Within r²SCAN+rVV10, C3H3IO2 [Cmce] is found to have a H–O nearest-neighbor distance of 1.01 Å, a C–H nearest-neighbor distance of 1.08 Å, a C–O nearest-neighbor distance of 1.24 Å and a C–I nearest-neighbor distance of 2.07 Å.
Within r²SCAN+rVV10, Rb2GaAlTe4 [Fddd] is found to have an Al–Te nearest-neighbor distance of 2.62 Å, a Ga–Te nearest-neighbor distance of 2.63 Å and a Rb–Te nearest-neighbor distance of 3.86 Å.
Within r2SCAN, Na3OCl [Pm-3m] is found to have a Na–O nearest-neighbor distance of 2.23 Å and a Na–Cl nearest-neighbor distance of 3.16 Å.
Within r2SCAN, monoclinic Ca₂Rh₂Zn [C2/c, No. 15] is found to have a Rh–Zn nearest-neighbor distance of 2.51 Å and a Ca–Rh nearest-neighbor distance of 2.96 Å.
Within r2SCAN, tetragonal Zr₃In₂Al [P4/mmm, No. 123] is found to have a Zr–Al nearest-neighbor distance of 2.97 Å, a nearest-neighbour spacing d(In–In) of 3.11 Å and a nearest-neighbour spacing d(Zr–Zr) of 3.11 Å.
Within r²SCAN+rVV10, monoclinic Ag₃SAt [P2₁, No. 4] is found to have an Ag–S nearest-neighbor distance of 2.51 Å and an Ag–At nearest-neighbor distance of 2.89 Å.
Mg3RuO6 [R-3] was studied in r2SCAN, where its Ru–O nearest-neighbor distance equals 1.91 Å and its Mg–O nearest-neighbor distance equals 2.02 Å.
Sr3Pd2Ag7 [R-3m] was studied in r2SCAN, where its Pd–Ag nearest-neighbor distance equals 2.78 Å, its nearest-neighbour spacing d(Ag–Ag) equals 2.84 Å, its Sr–Pd nearest-neighbor distance equals 3.28 Å and its Sr–Ag nearest-neighbor distance equals 3.29 Å.
Within r²SCAN+rVV10, orthorhombic CsYbGeS₃ [Cmcm, No. 63] is found to have a Ge–S nearest-neighbor distance of 2.30 Å, an Yb–S nearest-neighbor distance of 2.72 Å and a Cs–S nearest-neighbor distance of 3.58 Å.
orthorhombic SrCuSn₂Se₄ [Cmcm, No. 63] was studied in r²SCAN+rVV10, where its Cu–Se nearest-neighbor distance equals 2.42 Å, its Sn–Se nearest-neighbor distance equals 2.85 Å and its Sr–Se nearest-neighbor distance equals 3.12 Å.
Within r2SCAN, tetragonal Li₂MgSnS₄ [I4̄, No. 82] is found to have a Sn–S nearest-neighbor distance of 2.41 Å, a Li–S nearest-neighbor distance of 2.43 Å and a Mg–S nearest-neighbor distance of 2.45 Å.
orthorhombic MgZr₅Ru₆ [Immm, No. 71] was studied in r2SCAN, where its Zr–Ru nearest-neighbor distance equals 2.74 Å and its Mg–Ru nearest-neighbor distance equals 2.83 Å.